DFT results

Within r2SCAN+rVV10, Be2 Mg1 Te3 in Cc is found to have a rms displacement along one axis at 298 K (Mg) of 0.118 Å, a rms displacement along one axis at 298 K (Be) of 0.111 Å and a rms displacement along one axis at 298 K (Te) of 0.098 Å.
pyrite-type PdSe2 (at 6 GPa) was studied in PBEsol+DMFT, where its largest lasting moment of a d shell in the paramagnet equals 0.079 μB, its largest instantaneous moment of a d shell equals 0.890 μB and its mass enhancement of the quasiparticles equals 1.090.
N-type carriers in Hf1 Pd4 Sb4 Zr2 in I-42m was studied in HSE06 with spin–orbit coupling, where its Seebeck coefficient at 600 K (doping 1e+18 per cm³) equals -523 μV/K, its Seebeck coefficient at 600 K (doping 1e+19 per cm³) equals -336 μV/K, its Seebeck coefficient at 600 K (doping 1e+20 per cm³) equals -200 μV/K and its Seebeck coefficient at 600 K (doping 1e+21 per cm³) equals -93 μV/K.
Within r2SCAN+rVV10, Ba1 S5 Sn2 in Pccn (at 300 K) is found to have a lattice thermal conductivity within one 100 nm grain (a) of 2.0 W/(m K), a lattice thermal conductivity within one 100 nm grain (b) of 1.1 W/(m K) and a lattice thermal conductivity within one 100 nm grain (c) of 0.62 W/(m K).
Within r²SCAN, La1 Pd1 Tl1 in P-62m is found to have a mean phonon frequency (La) of 91 cm-1, a mean phonon frequency (Pd) of 89 cm-1 and a mean phonon frequency (Tl) of 74 cm-1.
Ni6 Ru1 V2 in C2/m was studied in r²SCAN, where its volume equals 11 Å³/atom.
Within HSE06, Al2 O3 S5 W2 in P1 is found to have an energy of formation of -1.2 eV/atom.
the ZnTe/InAs interface on InAs(110) was studied in HSE06 with spin–orbit coupling (remark: this method failed a lab check: barrier for electrons), where its electron barrier from the first layer into the second equals -1.567 eV.
Ag2 Ba2 P1 Sb1 in P-6m2 was studied in r2SCAN with spin–orbit coupling (remark: The undoped crystal's own electrons and holes change the coefficient by 10 μV/K or more up to 10¹⁸ per cm³ at 300 K, up to 10¹⁹ at 600 K and up to 10²⁰ at 900 K, and the second set's often at heavier doping and lower temperature too. Those values hang on the gap, and on giving electrons and holes the same relaxation time. r2SCAN usually makes a gap too narrow. HSE06 gives these bands a gap of 0.38 eV), where its undoped carriers of each sign (300 K) equals 6.5e+17 per cm³, its undoped carriers of each sign (600 K) equals 7.9e+18 per cm³ and its undoped carriers of each sign (900 K) equals 2.8e+19 per cm³.
Fm-3m Co2MnGa (111) on P-3m1 CaZn2P2 (0001) was studied in r2SCAN+rVV10, where its shortest distance across equals 2.41 Å and its interface dipole equals 0.23 eV.
Within HSE06, Mg2As2O7 in P-1 is found to have a computed band gap of 5.0 eV.
B1 Cu3 Ni3 Zn2 in P-62m was studied in r²SCAN, where its interband ε2 (0.5 eV) equals 56, its interband ε2 (0.75 eV) equals 18, its interband ε2 (1 eV) equals 15, its interband ε2 (1.25 eV) equals 15, its interband ε2 (1.5 eV) equals 18 and its interband ε2 (2 eV) equals 26.